Computed values

the lutetium indium oxide LuInO3 [Pnma, no. 62] was studied in DFT (r2SCAN), where its bulk modulus divided by modulus of rigidity equals 2.65, its P-wave velocity VP equals 5.30 km/s, its shear sound velocity equals 2.66 km/s, its average elastic wave velocity vm equals 2.98 km/s, its Debye temperature equals 381 K and its theoretical minimum κL equals 1.1 W/(m·K).
Within r2SCAN+rVV10 shifted to the HSE06 gap, Tl4AtCl3 [Cmmm, no. 65] is found to have a computed E_onset − Eg of 0.30 eV, a photon energy at which the direct absorption coefficient reaches 10 μm⁻¹ of 3.58 eV, a direct optical absorption coefficient α at λ = 589 nm of 0.00 per μm and an ideal PCE at 0.5 μm absorber thickness (direct transitions only) of 8.5 %.
the calcium tungsten nitride Ca3W2N6 [I4/mmm, no. 139] ((001) in-plane biaxial strain of -1%) was studied in MVS, where its average DOS within approximately ±0.4 eV of the Fermi level equals 0.077 states/eV per atom.
Within DFT (r2SCAN), BiMnPa2O8 [I-4] is found to have an energy above the convex hull of 113 meV per atom, a cohesive energy Ec of 6.28 eV per atom, a volumetric mass density of 8.92 g/cm^3 and a spin-orbit-corrected formation energy per atom of -2.838 eV per atom.
Cd3S2Se [Immm, no. 71] (at a pressure of 1 GPa) was studied in hybrid DFT (HSE06), where its computed min. direct gap equals 0.705 eV.
Within DFT (r2SCAN), the Y-Rh-Ga-Al compound YRh4Ga2Al [R-3m, no. 166] is found to have an imaginary part of the interband dielectric function at 3 eV of 13 and an imaginary part of the interband dielectric function at 5 eV of 7.4.
Within DFT (r2SCAN), HfTa2SiC3 [R3m, no. 160] is found to have an average DOS within approximately ±0.2 eV of the Fermi level of 0.304 states/eV per atom.
the strontium bismuth sulfide Sr4Bi2S [Cmce, no. 64] was studied in HSE06 with spin–orbit coupling, where its intrinsic carrier concentration at room temperature equals 1.1e+13 cm⁻³, its intrinsic carrier concentration at 600 K equals 1.8e+16 cm⁻³ and its intrinsic carrier concentration at 900 K equals 3.4e+17 cm⁻³.
LaNi2 [Fd-3m] (on the lattice of LaRh2) was studied in hybrid DFT (HSE06) (remark: doubtful: the cells may be in different spin or electronic states, so their differences needn't come from the stated change), where its lowest optical phonon frequency at Γ (imaginary shown as negative) equals 55.67 cm^-1.
Oxygen on the tellurium site in lanthanum oxytelluride [I4/mmm, no. 139] was studied in r2SCAN with HSE06 band edges, where its unpaired electron count at charge +2 equals 0.00, its unpaired electron count at charge 0 equals 0.00 and its unpaired electron count at charge -1 equals 1.
CaFe3O(PO4)3 [P21/m, no. 11] was studied in r2SCAN+U, where its bulk modulus K equals 102 GPa.
the Rh-Sn-Pb compound Rh2Sn3Pb [Fmm2, no. 42] was studied in r2SCAN+rVV10, where its ΔEf equals -0.32 eV per atom.